DFT results

[r²SCAN] HgBe₄Te₄ (R3m, no. 160): cell volume (hexagonal axes) = 657.7 Å³, number of formula units Z = 3, volume per atom = 24.36 Å³
[r²SCAN] ScInS2 (C2/c): unit cell volume (Z = 12) = 1118 Å³
[r2SCAN+U] VO (C2/m, no. 12): cell volume V (20 atoms) = 200.0 Å³, volume per atom = 10.00 Å³
[GGA-PBEsol] Ta4VN5 (P-6m2): conventional cell volume (10 atoms) = 102.5 Å³
[r2SCAN+rVV10] TlSbCl₄ (P2₁/c, no. 14): volume of the unit cell (24 atoms) = 674.6 Å³
[HISS] BaAg2SnO4 (I222): volume of the conventional unit cell = 263.7 Å³, number of atoms in the cell = 16
[GGA-PBE] CaPbZr₂O₆ (P4/mmm, no. 123): cell volume = 144.1 Å³, number of formula units Z = 1
[r²SCAN] ScAl2F9 (P-3m1): cell volume V = 157.0 Å³, number of formula units Z = 1, volume per atom = 13.09 Å³
[GGA-PBE] GeSi₉ (R3m, no. 160): unit cell volume (hexagonal axes) = 621.6 Å³, number of formula units Z = 3
[r2SCAN+rVV10] KLiBa₂Th₄CO₃F₁₂ (Cmmm, no. 65): volume of the conventional unit cell (96 atoms) = 1431 Å³, volume per atom = 14.91 Å³
[GGA-PBE] Co₂Fe₃ (C2/m, no. 12): volume of the unit cell (10 atoms) = 114.7 Å³, volume per atom = 11.47 Å³
[vdW-DF3-opt2] NbW (Cmmm, no. 65): conventional cell volume (Z = 2) = 66.47 Å³, volume per atom = 16.62 Å³